When Li on In's site in LiInSe2 (space group Pna21) (in the growth that favours it most) is calculated with r2SCAN+rVV10 with HSE06 band edges, the ΔH<sub>f</sub> (E<sub>F</sub> = E<sub>VBM</sub> + E<sub>g</sub>/2) is 1.29 eV.